DFT results

According to r²SCAN+rVV10, Ag3AlTe4 (I-42m) has an Ag 4d partial density of states at the Fermi level per eV per Ag atom of 0.31, an Al 3p partial density of states at the Fermi level per eV per Al atom of 0.062, a Te 5s partial density of states at the Fermi level per eV per Te atom of 0.008 and a Te 5p partial density of states at the Fermi level per eV per Te atom of 1.10. At the r²SCAN+rVV10 level, Bi2FeY6 (P-62m) shows an Y 4d partial density of states at the Fermi level per eV per Y atom of 0.72, a Fe 3d partial density of states at the Fermi level per eV per Fe atom of 0.53, a Bi 6s partial density of states at the Fermi level per eV per Bi atom of 0.008 and a Bi 6p partial density of states at the Fermi level per eV per Bi atom of 0.085. At the r2SCAN level, In3Rh2Y2 (C2/m) shows an Y 4d partial density of states at the Fermi level per eV per Y atom of 0.59, a Rh 4d partial density of states at the Fermi level per eV per Rh atom of 0.32, an In 5s partial density of states at the Fermi level per eV per In atom of 0.039 and an In 5p partial density of states at the Fermi level per eV per In atom of 0.34. According to r²SCAN+rVV10, AuBa2Bi4Pd3 (P-4m2) has a Ba 5d partial density of states at the Fermi level per eV per Ba atom of 0.39, a Pd 4d partial density of states at the Fermi level per eV per Pd atom of 0.30, an Au 5d partial density of states at the Fermi level per eV per Au atom of 0.12, a Bi 6s partial density of states at the Fermi level per eV per Bi atom of 0.045 and a Bi 6p partial density of states at the Fermi level per eV per Bi atom of 0.55. According to r2SCAN, Y8Ge3AsS4 (R-3m) has an Y 4d partial density of states at the Fermi level per eV per Y atom of 0.24, a Ge 4s partial density of states at the Fermi level per eV per Ge atom of 0.001, a Ge 4p partial density of states at the Fermi level per eV per Ge atom of 0.12, an As 4s partial density of states at the Fermi level per eV per As atom of 0.001, an As 4p partial density of states at the Fermi level per eV per As atom of 0.047 and a S 3p partial density of states at the Fermi level per eV per S atom of 0.038. At the r2SCAN level, NiRh2W (Pmmn) shows a W 5d partial density of states at the Fermi level per eV per W atom of 0.51, a Ni 3d partial density of states at the Fermi level per eV per Ni atom of 0.87 and a Rh 4d partial density of states at the Fermi level per eV per Rh atom of 0.55. At the r2SCAN level, Au6Ca3CuGe4 (Imm2) shows a Ca 3d partial density of states at the Fermi level per eV per Ca atom of 0.27, a Cu 3d partial density of states at the Fermi level per eV per Cu atom of 0.13, an Au 5d partial density of states at the Fermi level per eV per Au atom of 0.10, a Ge 4s partial density of states at the Fermi level per eV per Ge atom of 0.056 and a Ge 4p partial density of states at the Fermi level per eV per Ge atom of 0.43. According to r2SCAN, Co5P2Y (Immm) has an Y 4d partial density of states at the Fermi level per eV per Y atom of 0.34, a Co 3d partial density of states at the Fermi level per eV per Co atom of 0.65 and a P 3p partial density of states at the Fermi level per eV per P atom of 0.14. At the r²SCAN+U level, Fe3Ni2O24P6Sn (R3) shows a Ni 3d partial density of states at the Fermi level per eV per Ni atom of 0.076, a Fe 3d partial density of states at the Fermi level per eV per Fe atom of 0.23, a Sn 5s partial density of states at the Fermi level per eV per Sn atom of 0.001, a Sn 5p partial density of states at the Fermi level per eV per Sn atom of 0.003, a P 3p partial density of states at the Fermi level per eV per P atom of 0.004 and an O 2p partial density of states at the Fermi level per eV per O atom of 0.36. At the r2SCAN level, WCr3 (P4/mmm) shows a W 5d partial density of states at the Fermi level per eV per W atom of 0.17 and a Cr 3d partial density of states at the Fermi level per eV per Cr atom of 0.15. According to r2SCAN, CHf4In2P (P-3m1) has a Hf 5d partial density of states at the Fermi level per eV per Hf atom of 0.59, an In 5s partial density of states at the Fermi level per eV per In atom of 0.023, an In 5p partial density of states at the Fermi level per eV per In atom of 0.17, a C 2p partial density of states at the Fermi level per eV per C atom of 0.042 and a P 3p partial density of states at the Fermi level per eV per P atom of 0.037. According to r2SCAN, CdYZn (P-62m) has an Y 4d partial density of states at the Fermi level per eV per Y atom of 1.15, a Cd 4d partial density of states at the Fermi level per eV per Cd atom of 0.011 and a Zn 3d partial density of states at the Fermi level per eV per Zn atom of 0.009.